Simulation summary

[HSE06 with spin-orbit coupling where it matters, at 300 K] CaFe2O4-type calcium gallate: density of states effective mass for electrons mde with the HSE06 hybrid functional = 0.32 m_0
[HSE06 with spin-orbit coupling where it matters, at 300 K] Al2InN3 in Cmc2_1: density of states effective mass for electrons mde with the HSE06 hybrid functional = 0.28 m_0